DFT results

At the MACE-MPA-0 (machine-learned potential) level, Pb₂CdFeO₄ (Pmmm, orthorhombic) shows a cell volume of 128.4 Å³ and a number of atoms in the cell of 8.

According to PBE+D4, GaBNP (P3m1, trigonal) has a cell volume of 47.06 Å³, a number of atoms in the cell of 4 and a volume per atom of 11.77 Å³.

At the r2SCAN level, Zr₃VPd₁₂ (P4/mmm, tetragonal) shows a cell volume (16 atoms) of 250.9 Å³.

At the MACE-MPA-0 (machine-learned potential) level, NiCu2Be (P4/mmm) shows a cell volume (4 atoms) of 42.68 Å³.

According to r2SCAN, PmAg4Zn2 (I4/mmm) has a cell volume of 258.4 Å³, a number of formula units Z of 2 and a volume per atom of 18.46 Å³.

According to LDA, Al2S2Se (P-3m1) has a cell volume (5 atoms) of 106.8 Å³.

According to PBEsol, dhcp Al (P63/mmc) has a cell volume of 64.94 Å³ and a number of atoms in the cell of 4.

At the PBEsol level, rock-salt caesium fluoride shows a cell volume (8 atoms) of 211.4 Å³.

According to PBEsol, diamond cubic Si (Fd-3m) has a cell volume of 161.0 Å³ and a number of atoms in the cell of 8.

At the PET-OMat-S (machine-learned potential) level, Pd2Ge (P63/mmc) shows a cell volume of 91.97 Å³ and a number of atoms in the cell of 6.

At the BEEF-vdW level, ZrIrAuZn (I-4m2, tetragonal) shows a cell volume (Z = 2) of 136.2 Å³.

According to MACE-MPA-0 (machine-learned potential), Mg₃Li₂Au (P-3m1, trigonal) has a cell volume (6 atoms) of 109.1 Å³ and a volume per atom of 18.18 Å³.

According to LDA, Si2GeC (P-4m2) has a cell volume (Z = 1) of 58.02 Å³.

At the PET-OMat-S (machine-learned potential) level, Pd6Se (R-3m) shows a cell volume (hexagonal axes, 21 atoms) of 328.7 Å³.

At the PBEsol level, Al2Ga4N2P3As (P1) shows a cell volume (12 atoms) of 205.0 Å³.

At the rev-vdW-DF2 level, CaSnO2 (Pmmn) shows a cell volume of 148.2 Å³ and a number of formula units Z of 2.

According to r2SCAN, Ca₄Pd₇Ge₆ (Im-3m, cubic) has a cell volume of 624.6 Å³ and a number of formula units Z of 2.

At the r2SCAN level, La₃Ni₈Ga (R3m, rhombohedral) shows a cell volume (hexagonal axes) of 553.7 Å³ and a number of atoms in the cell of 36.

At the r2SCAN+U level, ZrWO₄ (R-3m, rhombohedral) shows a cell volume (hexagonal axes) of 190.3 Å³, a number of formula units Z of 3 and a volume per atom of 10.57 Å³.

At the r2SCAN level, K₂Na₃B₃ (P-4m2, tetragonal) shows a cell volume of 2552 Å³ and a number of atoms in the cell of 80.

At the r2SCAN+U level, KAg₂UCl₈ (P-1, triclinic) shows a cell volume of 372.1 Å³ and a number of formula units Z of 1.

According to PBEsol, zinc metasilicate (Ibam, orthorhombic) has a cell volume (40 atoms) of 562.6 Å³.

At the r2SCAN level, La₂Ni₄Ge₃Sb (P-4m2, tetragonal) shows a cell volume (10 atoms) of 178.7 Å³.

At the r2SCAN level, Ta (Im-3m) shows a cell volume of 36.29 Å³ and a number of atoms in the cell of 2.